| Crystal | Space group | Functional | net magnetization [μ_B/atom] |
|---|---|---|---|
| Pb2AlTaO6 | Fm-3m | r²SCAN | 0.00 |